Computed values

We ran r²SCAN+rVV10 on KSrBiCl6 (P-31c) and found that its isochoric specific heat at 298 K is 0.394 J/(g K).
We ran r²SCAN on BaY₂Si₃O₁₀ (P2₁/m) and found that its isochoric specific heat at 298 K is 0.491 J/(g K).
We ran r²SCAN on rhombohedral LaOF (R3̄m) and found that its isochoric specific heat at 298 K is 0.374 J/(g K).
When the calcium magnesium sulfide CaMg₄S₅ (C2/m) is calculated with r²SCAN, the isochoric specific heat at 298 K is 0.759 J/(g K).
We ran r²SCAN+U+rVV10 on Co(H₂PO₄)₂·2H₂O (P2₁/c) and found that its isochoric specific heat at 298 K is 0.884 J/(g K).
We ran r²SCAN+U on Mg6FeO8 (Fm-3m) and found that its isochoric specific heat at 298 K is 0.820 J/(g K).
When the yttrium palladium oxide Y₂Pd₂O₅ (P4₂/m) is calculated with r²SCAN, the isochoric specific heat at 298 K is 0.378 J/(g K).
We ran r²SCAN+U+rVV10 on the manganese rhenium oxide MnRe₂O₈ (C2/m) and found that its isochoric specific heat at 298 K is 0.363 J/(g K).
When Zn2SnGeN4 (Pmn21) is calculated with r²SCAN, the isochoric specific heat at 298 K is 0.386 J/(g K).
We ran r²SCAN on Li₂In₂SiS₆ (Cc) and found that its isochoric specific heat at 298 K is 0.517 J/(g K).
We ran r²SCAN+rVV10 on AgNb2F12 (P-1) and found that its isochoric specific heat at 298 K is 0.589 J/(g K).
When In(NO₃)₃ (Cc) is calculated with r²SCAN, the isochoric specific heat at 298 K is 0.656 J/(g K).
We ran r²SCAN on LiH₂PO₄ (Pna2₁) and found that its isochoric specific heat at 298 K is 1.01 J/(g K).
When ZnAlCrS4 (Imma) is calculated with r²SCAN, the isochoric specific heat at 298 K is 0.557 J/(g K).
When InGa2N3 (Cmc21) is calculated with r²SCAN, the isochoric specific heat at 298 K is 0.368 J/(g K).
When Ca3PI3 (I4132) is calculated with r²SCAN+rVV10, the isochoric specific heat at 298 K is 0.314 J/(g K).